Q: What does DD-RSH-CAM give for a missing selenium atom in orthorhombic calcium selenogallate (CaGa2Se4) [Fddd] (Wyckoff site 32h, x = 0.0, y = 0.25, z = 0.66) (remark: further charges may be stable)?
A: The transition level above valence band (+2/0) is 1.69 eV, the transition level below conduction band (+2/0) is 1.85 eV, the transition level above valence band (0/-1) is 2.77 eV, the transition level below conduction band (0/-1) is 0.76 eV, the transition level above valence band (-1/-2) is 2.89 eV and the transition level below conduction band (-1/-2) is 0.64 eV.

Q: What does HSE06 give for O on N's site in ZrNBr [R-3m]?
A: The transition level above valence band (+1/0) is 2.27 eV and the transition level below conduction band (+1/0) is 0.10 eV.

Q: What does r²SCAN with HSE06 band edges give for a missing silicon atom in gittinsite (CaZrSi2O7)?
A: The transition level above valence band (0/-1) is 2.52 eV, the transition level below conduction band (0/-1) is 4.08 eV, the transition level above valence band (-1/-2) is 2.71 eV, the transition level below conduction band (-1/-2) is 3.89 eV, the transition level above valence band (-2/-4) is 3.35 eV and the transition level below conduction band (-2/-4) is 3.25 eV.

Q: What does r²SCAN with HSE06 band edges give for a substitutional cerium impurity at the zinc site in tetragonal ordered ZnSn0.5Si0.5As2 [I-4] (crystallographic site 2c, frac. coords. [0, 0.5, 0.25]) (remark: further charges may be stable)?
A: The transition level above valence band (+1/-1) is 1.22 eV and the transition level below conduction band (+1/-1) is 0.14 eV.

Task: estimate the r²SCAN with HSE06 band edges result for a substitutional lanthanum impurity at the strontium site in monoclinic Sr5Ge2N6 [C2/c] (on the 8f position with (x, y, z) = (0.16, 0.41, 0.72)).
Answer: transition level above valence band (+1/0) 2.50 eV and transition level below conduction band (+1/0) 0.01 eV

Q: What does r²SCAN+rVV10 with HSE06 band edges give for a missing germanium atom in rhombohedral ordered Sn0.125Ge0.875Te [R3m] (at (0, 0, 0.5), Wyckoff 3a) (remark: Its formation energy is below zero at every Fermi level, so either the crystal takes up this defect in bulk, or a competing phase that would limit it isn't listed)?
A: The transition level above valence band (0/-1) is 0.00 eV, the transition level below conduction band (0/-1) is 0.55 eV, the transition level above valence band (-1/-2) is 0.00 eV and the transition level below conduction band (-1/-2) is 0.55 eV.

Task: estimate the r²SCAN with HSE06 band edges result for S on F's site in YOF [Pnma] (remark: further charges may be stable).
Answer: transition level above valence band (+3/+1) 1.35 eV, transition level below conduction band (+3/+1) 5.31 eV, transition level above valence band (+1/-1) 2.19 eV and transition level below conduction band (+1/-1) 4.47 eV

Q: What does HSE06 give for a substitutional tellurium impurity at the arsenic site neighboring a substitutional tin impurity at the gallium site in zinc-blende gallium arsenide [F-43m]?
A: The transition level above valence band (+2/0) is 1.14 eV and the transition level below conduction band (+2/0) is 0.21 eV.